DFT results

| Crystal | Space group | Functional | Onset of interband transitions [eV] | Solar energy absorption of an opaque layer [%] | Daylight transmittance of a 10 nm film [%] | Spectral extent of optical hyperbolicity [eV] | Mean imaginary dielectric constant ε₂ due to interband transitions at wavelengths of 800 to 2500 nm |
|---|---|---|---|---|---|---|---|
| Li3PrBi2 | P-3m1 | DFT-r2SCAN | 0.86 | 56 | 33 | 0.00 | 6.7 |